Bi₂Si₂O₇ in C2/m, no. 12 by r²SCAN => electron DOS effective mass 0.81 m_0, electron effective density of states (Nc) at 300 K 1.8e+19 cm⁻³, gap to the next-higher conduction band 1.81 eV, hole effective mass 1.0 m_0, hole density-of-states effective mass 1.7 m_0, effective DOS N_v (T = 300 K) 5.8e+19 cm⁻³
PdCl₃ in C2/c, no. 15 by r²SCAN => electron DOS effective mass 1.1 m_0, electron effective density of states (Nc) at 300 K 3e+19 cm⁻³, gap to the next-higher conduction band 0.18 eV, hole effective mass 1.7 m_0, hole density-of-states effective mass 3.5 m_0, effective DOS N_v (T = 300 K) 1.6e+20 cm⁻³
HgNaKTe₂ in I-4m2, no. 119 by r²SCAN+rVV10 => electron DOS effective mass 0.12 m_0, electron effective density of states (Nc) at 300 K 1.1e+18 cm⁻³, gap to the next-higher conduction band 2.34 eV, hole effective mass 0.30 m_0, hole density-of-states effective mass 1.1 m_0, effective DOS N_v (T = 300 K) 2.8e+19 cm⁻³
CsAcMo2O7 in P4/mmm by r²SCAN+U => electron DOS effective mass 8.9 m_0, electron effective density of states (Nc) at 300 K 6.7e+20 cm⁻³, energy distance to the next-lowest conduction band with the same spin orientation 0.00 eV, hole effective mass 2.3 m_0, hole density-of-states effective mass 5.7 m_0, effective DOS N_v (T = 300 K) 3.4e+20 cm⁻³
C12H12ClNO2S3 in P-1 by r²SCAN+rVV10 => electron DOS effective mass 4.4 m_0, electron effective density of states (Nc) at 300 K 2.4e+20 cm⁻³, gap to the next-higher conduction band 0.08 eV, hole effective mass 4.4 m_0, hole density-of-states effective mass 3.8 m_0, effective DOS N_v (T = 300 K) 1.9e+20 cm⁻³
C₆H₁₀ in P-1, no. 2 by r²SCAN+rVV10 => electron DOS effective mass 7.0 m_0, electron effective density of states (Nc) at 300 K 4.7e+20 cm⁻³, gap to the next-higher conduction band 0.18 eV, hole effective mass 4.2 m_0, hole density-of-states effective mass 8.0 m_0, effective DOS N_v (T = 300 K) 5.7e+20 cm⁻³
In₂Te₂Se in I4₁md, no. 109 by r²SCAN+rVV10 => electron DOS effective mass 0.33 m_0, electron effective density of states (Nc) at 300 K 4.7e+18 cm⁻³, gap to the next-higher conduction band 0.18 eV, hole effective mass 0.51 m_0, hole density-of-states effective mass 1.4 m_0, effective DOS N_v (T = 300 K) 4.3e+19 cm⁻³
FeCaNa₂O₄ in I-4, no. 82 by r²SCAN+U => electron DOS effective mass 4.5 m_0, electron effective density of states (Nc) at 300 K 2.4e+20 cm⁻³, energy distance to the next-lowest conduction band with the same spin orientation 0.05 eV, hole effective mass 21 m_0, hole density-of-states effective mass 21 m_0, effective DOS N_v (T = 300 K) 2.5e+21 cm⁻³
Be₄H₇F in Pmn2₁, no. 31 by r²SCAN => electron DOS effective mass 2.4 m_0, electron effective density of states (Nc) at 300 K 9.1e+19 cm⁻³, gap to the next-higher conduction band 0.00 eV, hole effective mass 2.6 m_0, hole density-of-states effective mass 4.5 m_0, effective DOS N_v (T = 300 K) 2.4e+20 cm⁻³
MoGaSbO₆ in P4₂nm, no. 102 by r²SCAN => electron DOS effective mass 5.8 m_0, electron effective density of states (Nc) at 300 K 3.5e+20 cm⁻³, energy distance to the next-lowest conduction band with the same spin orientation 0.00 eV, hole effective mass 6.9 m_0, hole density-of-states effective mass 8.2 m_0, effective DOS N_v (T = 300 K) 5.9e+20 cm⁻³
C₁₀H₆I₂ in Cc, no. 9 by r²SCAN+rVV10 => electron DOS effective mass 3.1 m_0, electron effective density of states (Nc) at 300 K 1.4e+20 cm⁻³, gap to the next-higher conduction band 0.05 eV, hole effective mass 7.6 m_0, hole density-of-states effective mass 5.2 m_0, effective DOS N_v (T = 300 K) 3e+20 cm⁻³
YKP₄O₁₂ in P2₁, no. 4 by r²SCAN => electron DOS effective mass 0.55 m_0, electron effective density of states (Nc) at 300 K 1e+19 cm⁻³, gap to the next-higher conduction band 0.50 eV, hole effective mass 5.5 m_0, hole density-of-states effective mass 7.3 m_0, effective DOS N_v (T = 300 K) 5e+20 cm⁻³
orthorhombic CoLa₂O₄ by r²SCAN+U => electron DOS effective mass 1.6 m_0, electron effective density of states (Nc) at 300 K 4.9e+19 cm⁻³, energy distance to the next-lowest conduction band with the same spin orientation 0.25 eV, hole effective mass 2.4 m_0, hole density-of-states effective mass 5.0 m_0, effective DOS N_v (T = 300 K) 2.8e+20 cm⁻³
pyrochlore La2Hf2O7 in Fd-3m by r²SCAN => electron DOS effective mass 12 m_0, electron effective density of states (Nc) at 300 K 9.9e+20 cm⁻³, gap to the next-higher conduction band 0.00 eV, hole effective mass 1.5 m_0, hole density-of-states effective mass 3.1 m_0, effective DOS N_v (T = 300 K) 1.4e+20 cm⁻³
CoPSe in Pca2₁, no. 29 by r²SCAN => electron DOS effective mass 2.4 m_0, electron effective density of states (Nc) at 300 K 9.5e+19 cm⁻³, gap to the next-higher conduction band 0.02 eV, hole effective mass 0.55 m_0, hole density-of-states effective mass 2.0 m_0, effective DOS N_v (T = 300 K) 7.1e+19 cm⁻³
YbHf(PO4)2 in C2/m by r²SCAN => electron DOS effective mass 1.2 m_0, electron effective density of states (Nc) at 300 K 3.1e+19 cm⁻³, gap to the next-higher conduction band 0.67 eV, energy separation between the two highest valence bands 0.01 eV
K2OsO2(OH)4 in I4/mmm by r²SCAN => electron DOS effective mass 7.5 m_0, electron effective density of states (Nc) at 300 K 5.2e+20 cm⁻³, gap to the next-higher conduction band 0.00 eV, hole effective mass 3.8 m_0, hole density-of-states effective mass 9.4 m_0, effective DOS N_v (T = 300 K) 7.3e+20 cm⁻³
GaAcBaS₄ in P2₁/m, no. 11 by r²SCAN+rVV10 => electron DOS effective mass 0.67 m_0, electron effective density of states (Nc) at 300 K 1.4e+19 cm⁻³, gap to the next-higher conduction band 1.13 eV, hole effective mass 0.65 m_0, hole density-of-states effective mass 1.4 m_0, effective DOS N_v (T = 300 K) 4.4e+19 cm⁻³
TiLaO₂N in P1, no. 1 by r²SCAN => electron DOS effective mass 2.3 m_0, electron effective density of states (Nc) at 300 K 8.6e+19 cm⁻³, gap to the next-higher conduction band 0.35 eV, hole effective mass 0.72 m_0, hole density-of-states effective mass 1.4 m_0, effective DOS N_v (T = 300 K) 4.3e+19 cm⁻³
PaMnBr₆ in R-3, no. 148 by r²SCAN+U+rVV10 => electron DOS effective mass 4.3 m_0, electron effective density of states (Nc) at 300 K 2.2e+20 cm⁻³, energy distance to the next-lowest conduction band with the same spin orientation 0.06 eV, energy separation to the opposite-spin conduction band minimum 0.49 eV, hole density-of-states effective mass 26 m_0, effective DOS N_v (T = 300 K) 3.4e+21 cm⁻³
ordered Ba₀.₅Sr₀.₅TiO₃ in I4mm, no. 107 by r²SCAN => electron DOS effective mass 1.2 m_0, electron effective density of states (Nc) at 300 K 3.4e+19 cm⁻³, gap to the next-higher conduction band 0.24 eV, hole effective mass 1.5 m_0, hole density-of-states effective mass 2.8 m_0, effective DOS N_v (T = 300 K) 1.2e+20 cm⁻³
Al₄GaAgS₈ in P-42m, no. 111 by r²SCAN => electron DOS effective mass 0.67 m_0, electron effective density of states (Nc) at 300 K 1.4e+19 cm⁻³, gap to the next-higher conduction band 0.11 eV, hole effective mass 1.3 m_0, hole density-of-states effective mass 4.7 m_0, effective DOS N_v (T = 300 K) 2.6e+20 cm⁻³
NbCa₅N₅ in Pbcm, no. 57 by r²SCAN => electron DOS effective mass 0.45 m_0, electron effective density of states (Nc) at 300 K 7.5e+18 cm⁻³, gap to the next-higher conduction band 0.44 eV, hole effective mass 4.9 m_0, hole density-of-states effective mass 5.3 m_0, effective DOS N_v (T = 300 K) 3.1e+20 cm⁻³
RbCsGeOS₂ in C2/m, no. 12 by r²SCAN+rVV10 => electron DOS effective mass 0.44 m_0, electron effective density of states (Nc) at 300 K 7.3e+18 cm⁻³, gap to the next-higher conduction band 1.17 eV, hole effective mass 3.5 m_0, hole density-of-states effective mass 5.2 m_0, effective DOS N_v (T = 300 K) 3e+20 cm⁻³
CH3LaO7S in P43 by r²SCAN+rVV10 => electron DOS effective mass 10 m_0, electron effective density of states (Nc) at 300 K 8.4e+20 cm⁻³, gap to the next-higher conduction band 0.00 eV, hole effective mass 5.4 m_0, hole density-of-states effective mass 5.3 m_0, effective DOS N_v (T = 300 K) 3e+20 cm⁻³
InBaF₅ in P2₁/c, no. 14 by r²SCAN => electron DOS effective mass 0.62 m_0, electron effective density of states (Nc) at 300 K 1.2e+19 cm⁻³, gap to the next-higher conduction band 0.32 eV, hole effective mass 29 m_0, hole density-of-states effective mass 13 m_0, effective DOS N_v (T = 300 K) 1.2e+21 cm⁻³
Hg6Si2O7 in C2/m by r²SCAN => electron DOS effective mass 1.3 m_0, electron effective density of states (Nc) at 300 K 3.9e+19 cm⁻³, gap to the next-higher conduction band 0.81 eV, hole effective mass 0.89 m_0, hole density-of-states effective mass 2.7 m_0, effective DOS N_v (T = 300 K) 1.1e+20 cm⁻³
CeSCl in P2₁/c, no. 14 by r²SCAN+rVV10 => electron DOS effective mass 13 m_0, electron effective density of states (Nc) at 300 K 1.1e+21 cm⁻³, energy distance to the next-lowest conduction band with the same spin orientation 0.00 eV, energy separation to the opposite-spin conduction band minimum 0.63 eV, hole density-of-states effective mass 25 m_0, effective DOS N_v (T = 300 K) 3.1e+21 cm⁻³
C₁₂H₈CdN₂O₃S₂ in P-1, no. 2 by r²SCAN+rVV10 => electron DOS effective mass 4.6 m_0, electron effective density of states (Nc) at 300 K 2.5e+20 cm⁻³, gap to the next-higher conduction band 0.07 eV, hole effective mass 14 m_0, hole density-of-states effective mass 11 m_0, effective DOS N_v (T = 300 K) 8.8e+20 cm⁻³
CoAgRbBr₅ in C2/c, no. 15 by r²SCAN+U+rVV10 => electron DOS effective mass 4.8 m_0, electron effective density of states (Nc) at 300 K 2.7e+20 cm⁻³, energy distance to the next-lowest conduction band with the same spin orientation 0.00 eV, hole effective mass 1.4 m_0, hole density-of-states effective mass 4.2 m_0, effective DOS N_v (T = 300 K) 2.2e+20 cm⁻³
Cr₂MnAg₂S₆ in C2/m, no. 12 by r²SCAN => electron DOS effective mass 3.1 m_0, electron effective density of states (Nc) at 300 K 1.3e+20 cm⁻³, energy distance to the next-lowest conduction band with the same spin orientation 0.16 eV, hole effective mass 2.4 m_0, hole density-of-states effective mass 2.8 m_0, effective DOS N_v (T = 300 K) 1.2e+20 cm⁻³
C₈H₁₈N₂O₄ in C2/m, no. 12 by r²SCAN+rVV10 => electron DOS effective mass 4.4 m_0, electron effective density of states (Nc) at 300 K 2.3e+20 cm⁻³, gap to the next-higher conduction band 0.18 eV, hole effective mass 5.6 m_0, hole density-of-states effective mass 11 m_0, effective DOS N_v (T = 300 K) 8.6e+20 cm⁻³